First-principles data

According to GGA-PBEsol, NaLiV$_2$Se$_3$S (space group C2/m) has a unit cell volume (32 atoms) of 537.1 Å³ and a volume per atom of 16.78 Å³.

According to GGA-PBEsol, SnSiO$_4$ (space group P2$_1$) has a volume of the conventional unit cell of 176.3 Å³ and a number of formula units Z of 2.

According to r2SCAN+rVV10, diindium tritelluride (space group I$\bar{4}$) has a cell volume V (40 atoms) of 1537 Å³.

According to r²SCAN, B2 YTl has a unit cell volume (2 atoms) of 54.08 Å³ and a volume per atom of 27.04 Å³.

According to r²SCAN, SrCaSiSe$_2$S$_2$ (space group Pnma) has a cell volume V (28 atoms) of 796.6 Å³ and a volume per atom of 28.45 Å³.

According to PET-OMat-S (machine-learned potential), Ba3MgO4 (space group P63/mmc) has a volume of the conventional unit cell of 312.1 Å³ and a number of formula units Z of 2.

At the DFT-LDA level, GaCl$_2$I (space group C2/m) (remark: doubtful: it relaxed to a cell whose proportions differ from the given one's by over 8%) shows a volume of the unit cell of 488.9 Å³ and a number of atoms in the cell of 16.

According to r²SCAN, La2Ir (space group P42/mnm) has a cell volume V (6 atoms) of 202.7 Å³.

At the PET-OMat-S (machine-learned potential) level, ScAlN$_2$ (space group P4/nmm) shows a volume of the unit cell of 81.28 Å³ and a number of formula units Z of 2.

At the GGA-PBE level, TaMo2 (space group I4/mmm) shows a unit cell volume (6 atoms) of 98.95 Å³.

According to GGA-PBE, InBN$_2$ (space group Cm) has a unit cell volume of 165.5 Å³, a number of formula units Z of 4 and a volume per atom of 10.34 Å³.

At the r2SCAN+rVV10 level, AcPtGe3 (space group I4mm) shows a unit cell volume (10 atoms) of 208.4 Å³.

According to GGA-PBE, NaGaSe$_2$ (space group Pna2$_1$) has a conventional cell volume (Z = 4) of 449.9 Å³.

At the r2SCAN+SOC level, BaAg$_2$As$_2$ (space group I4/mmm) shows a cell volume V of 235.3 Å³ and a number of atoms in the cell of 10.

At the r²SCAN level, La$_6$RhPd$_3$ (space group P2$_1$/c) shows a unit cell volume (20 atoms) of 602.8 Å³.

At the MACE-MPA-0 (machine-learned potential) level, FePtPd$_2$ (space group Fm$\bar{3}$m) shows a volume of the unit cell (Z = 4) of 242.8 Å³.

According to GGA-PBE, niningerite (magnesium sulphide) has a cell volume of 142.7 Å³ and a number of atoms in the cell of 8.

At the GGA-PBE level, HfTi$_2$CN$_2$ (space group I4mm) shows a unit cell volume of 127.4 Å³ and a number of formula units Z of 2.

According to GGA-PBEsol, rocksalt silver(I) chloride has a volume of the conventional unit cell (8 atoms) of 161.4 Å³.

At the HISS level, Ca$_4$Co (space group Pm$\bar{3}$m) shows a volume of the conventional unit cell (5 atoms) of 171.1 Å³.

At the r²SCAN level, BeZnGa$_2$As$_2$Te$_2$ (space group P2) shows a unit-cell volume (32 atoms) of 771.8 Å³.

According to r²SCAN, Mg$_2$Sc$_3$AlO$_8$ (space group R$\bar{3}$m) has a cell volume (hexagonal axes) of 477.2 Å³ and a number of formula units Z of 3.

At the r²SCAN level, SrTi$_3$O$_7$ (space group Cmce) shows a conventional cell volume (Z = 8) of 1037 Å³ and a volume per atom of 11.78 Å³.

According to SevenNet-l3i5 (machine-learned potential), ordered PtGe$_{0.25}$Si$_{0.75}$ (space group Pmn2$_1$) has a unit-cell volume (16 atoms) of 253.4 Å³.